First-principles data

titanium molybdenum selenide (TiMoSe4) (space group P-6m2)
functional: GFN1-xTB (tight binding)
remark: doubtful: it relaxed to a cell whose proportions differ from the given one's by over 8%
conventional cell volume (6 atoms): 119.0 Å³